Calculated properties

Within r2SCAN meta-GGA, Pb3SeTe2 in C2/c is found to have an a of 7.855 Å, a unit cell dimension b of 13.63 Å, a unit-cell edge length c of 7.857 Å, a crystallographic density D$_x$ of 8.004 g/cc, a nearest-neighbor distance averaged over all atoms of 3.152 Å and a conventional-cell β of 109.5 deg.
orthorhombic GaNi$_3$La in Imma, #74 was studied in r2SCAN meta-GGA, where its electronic density of states at the Fermi level N(E$_F$) equals 0.53 per eV per atom.
The (10$\bar{1}$2) surface plane of trigonal ZrLu$_2$N$_3$ in P$\bar{3}$m1, #164 was studied in r2SCAN meta-GGA, where its workfunction equals 1.91 eV.
Within r2SCAN meta-GGA, cubic Ni$_3$TaSe$_4$ in P$\bar{4}$3m, #215 is found to have a volume scaling exponent of the magnetic moment of 0.17 and a bulk modulus −V(∂P/∂V) of 45.2 GPa.
Within r2SCAN meta-GGA, the (310) surface of In2AlN3 in Cmc21 (ending in N over In) is found to have an outward displacement of the outermost N atoms relative to the slab centre of 0.02 Å.
TiAl$_3$ on Ga$_2$AsSb(001) was studied in r2SCAN meta-GGA, where its interface energy equals 1.10 J/m².
La2CuAu3Zn4 in P-4m2 was studied in r2SCAN meta-GGA, where its Au 5d orbital occupancy per atom equals 9.7, its occupied Au 5d band center relative to the Fermi level equals -5.05 eV, its Zn 3d orbital occupancy per atom equals 10 and its occupied Zn 3d band center relative to the Fermi level equals -7.47 eV.
Within r2SCAN meta-GGA, a neutral nitrogen vacancy in triclinic LiSi$_6$N$_4$ in P1, #1 (N-rich) is found to have a formation enthalpy of 4.14 eV.
monoclinic Tl$_4$GeS$_4$ in Cc, #9 was studied in HSE06, with r²SCAN's spin-orbit correction, where its theoretical absorber band gap in the cell equals 2.25 eV. When Tl4GeS4 (phase not stated) is measured, the band gap is 2.1 eV.
cubic praseodymium orthoaluminate (PrAlO$_3$) in Pm$\bar{3}$m, #221 was studied in r2SCAN meta-GGA, where its shear modulus equals 152 GPa, its Young's modulus equals 370 GPa, its Poisson ratio equals 0.22, its crystallographic density D$_x$ equals 6.72 g/cc, its bulk modulus −V(∂P/∂V) equals 217 GPa and its universal anisotropy factor A$_U$ equals 0.17.
Within r2SCAN meta-GGA, Y5IrS4 in I4/mmm is found to have a volume of 21.8 Å^3/atom.
tetragonal Sn$_3$NiSr in I4mm, #107 was studied in r2SCAN meta-GGA, where its reflectance at 450 nm equals 56 %, its reflectance at 550 nm equals 62 %, its reflectance at 633 nm equals 60 % and its reflectance at 650 nm equals 60 %.
Within HSE06 hybrid DFT, tetragonal CoFeMn$_2$C$_4$ in I$\bar{4}$, #82 is found to have a DOS within ~0.2 eV of E$_F$ of 0.263 states/eV per atom, a spin polarization near E$_F$ of 5.68 % and a maximum local spin moment of 2.200 μ_B.
rhombohedral tungsten(IV) telluride (WTe$_2$) in R3m, #160 was studied in r²SCAN + SOC, where its energy separation of the spin-split valence bands equals 510 meV and its spin splitting Δ$_{CB}$ equals 180 meV.
Within r²SCAN+rVV10, monoclinic RbCs$_2$Ge$_2$Br$_7$ in C2/m, #12 is found to have a hole effective mass along the a axis of 0.14 m₀ and a hole effective mass along the b axis of 0.15 m₀.
Within Meep, on r²SCAN with the gap of HSE06, cubic Ti$_4$Pd$_3$CaO$_{12}$ in Im$\bar{3}$, #204 is found to have a polarization extinction ratio (PER) of the wire grid at 193 nm of 30.5 dB and a transmission of the wire grid at 193 nm of 26 %.
Within r2SCAN meta-GGA, Ti16Fe15Sb in Fm-3m is found to have a crystallographic density D$_x$ of 6.41 g/cc, an energy above the convex hull of competing phases of 40 meV atom⁻¹, an E$_{coh}$ per atom of 4.83 eV/atom and a Fermi-level density of states of 0.69 per eV per atom.
Within r2SCAN meta-GGA, hexagonal GaPt$_2$ in P6$_3$/mmc, #194 is found to have a crystallographic density D$_x$ of 16.96 g/cc, a nearest-neighbor distance averaged over all atoms of 2.592 Å, an a of 4.305 Å, a unit-cell edge length c of 5.609 Å and a mean bond length between the Ga site and its 11 nearest neighbours of 2.745 Å.
Within r²SCAN + SOC, free carriers (electrons) in monoclinic Ta$_2$Zn$_3$O$_8$ in C2/c, #15 is found to have a maximum PF/τ at room temperature of 5.6 ×10¹⁰ W/(m K² s), a maximum PF/τ at 600 K of 14 ×10¹⁰ W/(m K² s) and a maximum PF/τ at 900 K of 19 ×10¹⁰ W/(m K² s).
orthorhombic SrPH in Pnma, #62 was studied in HSE06 hybrid DFT, where its volume equals 21.0 Å^3/atom.
hexagonal Zn$_2$Sc in P6$_3$/mmc, #194 was studied in r2SCAN meta-GGA, where its reflectance at 450 nm equals 42 %, its reflectance at 550 nm equals 56 %, its reflectance at 633 nm equals 58 % and its reflectance at 650 nm equals 59 %.
A pair made of a strontium substitutional on hafnium and a strontium substitutional on hafnium in hafnium zirconate (HfZrO$_4$) in Pc, #7 (an ordered alloy) was studied in HSE06 hybrid DFT (remark: Sr_Hf–Sr_Hf(-4) can rearrange into a lower defect), where its binding energy E$_b$ for Sr$_{\mathrm{Hf}}^{2-}$ + Sr$_{\mathrm{Hf}}^{2-}$ → (Sr$_{\mathrm{Hf}}$–Sr$_{\mathrm{Hf}}$)$^{4-}$ (positive if bound) equals -0.70 eV.
Within r2SCAN meta-GGA, cubic Fe$_2$NbSc in Fm$\bar{3}$m, #225 is found to have a reflectance at 450 nm of 55 %, a reflectance at 550 nm of 57 %, a reflectance at 633 nm of 58 % and a reflectance at 650 nm of 59 %.
tetragonal Ga$_3$Pd$_2$Rh in P4/mmm, #123 was studied in r2SCAN meta-GGA, where its wavelength at the reflectance minimum equals 460 nm and its dip reflectivity R$_{dip}$ equals 40 %.